Calculated properties

PbMn2Br6 (C2/m) was studied in r2SCAN+U+rVV10, where its hole density-of-states effective mass equals 2.7 m_0, its 300 K effective density of valence-band states NV equals 1.1e+20 cm⁻³ and its splitting between the top valence band and the next same-spin band equals 0.00 eV.